At the r²SCAN shifted to the HSE06 gap level, K3Pa2NpN6 (C2/m) shows a refractive index n for 589 nm light polarised almost normal to the a–b plane of 2.10, a refractive index at 589 nm in a direction 4° from the a axis of 2.50 and a b-axis refractive index at 589 nm of 2.60.